Formula & Space group & Functional & Result \\
\hline
monoclinic ClF2Li & C2/c, #15 & r2SCAN+rVV10 & unit cell volume (Z = 4) 224.5 Å³; volume per atom 14.03 Å³ \\
FeCoPdNi & Pmmm & DFT (PBEsol) & unit cell volume 47.20 Å³; number of atoms in the cell 4; volume per atom 11.80 Å³ \\
hexagonal LiS7SiY3 & P63, #173 & r2SCAN meta-GGA & unit cell volume 479.8 Å³; number of formula units Z 2 \\
orthorhombic Ni4Si4Y3 & Immm, #71 & r2SCAN meta-GGA & unit cell volume (Z = 2) 349.5 Å³ \\
tetragonal CuPdZr & I4mm, #107 & PET-MAD-S 1.6 (machine-learned potential) & unit cell volume 98.24 Å³; number of formula units Z 2; volume per atom 16.37 Å³ \\
w-aluminum nitride & - & PET-OMAD-S (machine-learned potential) & unit cell volume (4 atoms) 41.87 Å³; volume per atom 10.47 Å³ \\
monoclinic Cu3Te12Zr5 & P2/m, #10 & r2SCAN meta-GGA & unit cell volume (Z = 2) 1201 Å³ \\
rhombohedral BiNaSe2 & R-3m, #166 & MACE-MPA-0 (machine-learned potential) & unit cell volume (hexagonal axes, 12 atoms) 332.3 Å³ \\
orthorhombic CaCu2LaSi4 & Amm2, #38 & HSE06 hybrid DFT & unit cell volume (16 atoms) 291.2 Å³ \\
monoclinic AlF6In2 & C2/m, #12 & r2SCAN meta-GGA & unit cell volume (Z = 2) 248.6 Å³; volume per atom 13.81 Å³ \\
chalcopyrite ZnGeP2 & I-42d & DFT (PBE) & unit cell volume 328.9 Å³; number of atoms in the cell 16 \\
tetragonal AuCs3I2 & I4/mmm, #139 & r2SCAN meta-GGA & unit cell volume (12 atoms) 671.0 Å³ \\